Simulation summary

formula  space group  system  theory  remark  result
ZnMn2O4  I41/amd  (001) surface, ending in half a plane of Zn over Mn2O4  r2SCAN+U  -  filled surface states above valence top 0.34 eV; tensile surface stress averaged over directions -0.5 N/m
InAu₄Sc₂Y  R3̄m  -  r²SCAN  -  states at Fermi level with spin-orbit coupling 0.48 per eV per atom
Rh₆NbHf  P4/mmm  neutral Vac_Rh (site 2 of 2), pure-element reservoirs, 32-atom supercell  r²SCAN  -  defect formation energy 2.79 eV
γ-magnesium hydride  -  -  r²SCAN  without LO-TO splitting  top optical phonon 1494 cm⁻¹
PbGaBrCl2  P21/m  -  r2SCAN+rVV10  -  electron mass (along b) 0.39 m_e; electron mass (at 4° from the normal to the bc plane) 0.60 m_e; electron mass (at 4° from c) 0.78 m_e
ZnBa₂TeO₆  Fm3̄m  -  r²SCAN  -  electrons per atom (filled shells, Te 5p) 1.2; band centre from the valence band top (filled shells, Te 5p) -5.13 eV; electrons per atom (filled shells, O 2p) 5.2; band centre from the valence band top (filled shells, O 2p) -1.89 eV
Ce₂NCl₃  Ibam  -  r2SCAN+U  -  energy of formation -2.52 eV per atom
Cu₂BaSe₂  Pnma  Br_Se, 4c site (0.34, 0.25, 0.46), most favorable growth conditions for this defect  r2SCAN with HSE06 band edges  further charges may be stable  formation energy with Fermi level at valence band top (charge +1) 0.94 eV; formation energy with Fermi level at valence band top (charge 0) 2.62 eV
tetragonal YNbO4  I41/a  Cl on O's site  r2SCAN with HSE06 band edges  -  zero phonon line (hole capture at charge 0) 3.86 eV; relaxation energy (hole capture at charge 0) 0.83 eV; mean phonon energy (hole capture at charge 0) 77 meV; lower bound on the Huang Rhys factor (hole capture at charge 0) 10.8; classical barrier to nonradiative capture (hole capture at charge 0) 2.74 eV; emission peak if radiative (hole capture at charge 0) 3.02 eV
CuBiBaSe₃  Cmcm  using the BaBiCuTe₃ cell parameters  HLE16  doubtful  mean electron mass 0.35 electron masses
Ga27As26N  P1  -  HSE06  -  theoretical band gap 1.07 eV
InGaP₂(001) [zincblende (100)]/ZnSnP₂(100) stack, fit 2  -  -  r2SCAN+rVV10  not checked against measurements  valence offset (film less substrate) -0.08 eV; conduction offset (film less substrate) 0.01 eV
V4CrFe  C2/m  -  r²SCAN  -  mean Bader charge (V) 0.37 e; mean Bader charge (Cr) -0.44 e; mean Bader charge (Fe) -1.04 e
Al₂Cu₂MgBa  P3̄m1  -  HSE06  -  theoretical band gap 0.00 eV
SrBi₂O₄(100) covered by Cs₂TeCl₆(110)  -  -  r2SCAN+rVV10  -  work of separation 0.15 J/m²; shortest distance across 3.33 Å; interface dipole 0.09 eV
SnGa₃Sr₂  Fmmm  -  r²SCAN  -  ratio of the second-greatest to the greatest of the three principal plasma energies 0.98; share of sunlight that a flat surface absorbs 55 %; transmittance of daylight through a film 200 nm thick 0.00 %; plasmonic quality −ε1/ε2 at 555 nm 0.06; reflectance at 555 nm 53 %; contrast of the reflectance between polarisations at 555 nm 29 points
Ba3Ag2Al7  R-3m  -  r²SCAN  -  wavelength (dip in reflectance) 430 nm; reflectance (dip in reflectance) 54 %
hexagonal rubidium manganese trichloride  -  -  r2SCAN+U+rVV10  has imaginary modes  most imaginary phonon frequency -15 cm-1; highest phonon frequency 313 cm-1
RuLa₂Ba₄SbO₁₂  C2/m  -  r²SCAN  -  mean on site force constant (Ba) 80 N/m; mean on site force constant (La) 228 N/m; mean on site force constant (Ru) 523 N/m; mean on site force constant (Sb) 566 N/m; mean on site force constant (O) 153 N/m
Sr2Mg3In  R-3m  -  r²SCAN  -  states at the Fermi level 0.64 per eV per atom
ThSe2  Pnma  electrons  r2SCAN + spin-orbit coupling  The undoped crystal's own electrons and holes change the coefficient by 10 μV/K or more up to 10¹⁸ per cm³ at 900 K, and the second set's often at heavier doping and lower temperature too. Those values hang on the gap, and on giving electrons and holes the same relaxation time. r2SCAN usually makes a gap too narrow. HSE06 gives these bands a gap of 1.03 eV  Seebeck coefficient at 300 K (doping 1e+18 per cm³) -464 μV/K; Seebeck coefficient at 300 K (doping 1e+19 per cm³) -268 μV/K; Seebeck coefficient at 300 K (doping 1e+20 per cm³) -98 μV/K; Seebeck coefficient at 300 K (doping 1e+21 per cm³) -19 μV/K
InCuCo₂  P4/mmm  -  r2SCAN+rVV10  -  theoretical band gap 0.00 eV
Ca₂GeTe₄  Pnma  -  r2SCAN+rVV10  -  energy of formation -1.05 eV per atom
Sn₂Ca₆NS  Fm3̄m  -  r2SCAN+rVV10  -  absorption of a small sphere in water (400 to 700 nm) 9.1 μm²/μm³; absorption of a small sphere in water (700 to 1350 nm) 5.8 μm²/μm³
BiCdKCl₆  P312  -  LDA  -  theoretical band gap 3.81 eV
NaEuVO4  Cmcm  -  r²SCAN  -  states at the Fermi level per eV per atom of its element (Eu 5d) 0.003; states at the Fermi level per eV per atom of its element (Eu 4f) 0.70; states at the Fermi level per eV per atom of its element (V 3d) 0.021; states at the Fermi level per eV per atom of its element (O 2p) 0.005
Sn₄Rb₂TeCl₈  I4/m  -  HSEsol  -  energy of formation -1.20 eV per atom
Ho2NiB4O10  P21/c  at 600 K  r2SCAN+U  -  cubic forces at classical thermal displacements percent of harmonic 15; four phonon percent of heat carrying phonons scattering 7; tunnelling percent of conductivity 17
melt-quenched amorphous Ge-Sb-Te (34 at.% Sb and 30 at.% Te, balance Ge)  -  -  r2SCAN+rVV10  a learned potential made the glass  density 5.75 g/cm³
o-triiron boride  -  absolute temperature 600 K  r²SCAN  -  cubic forces at classical thermal displacements percent of harmonic 19; four phonon percent of heat carrying phonons scattering 12; tunnelling percent of conductivity 7
CdLi₂SiSe₂Te₂  Fmm2  -  BLYP  -  volume 29.6 Å³ per atom
Ni3Cu  P4/mmm  -  r²SCAN  -  mean interband ε2 from 800 to 2500 nm 57